formula; symmetry; method; volume of the conventional unit cell [Å³]; number of formula units Z
AsGa4Sb3; Amm2; r²SCAN; 461.4; 2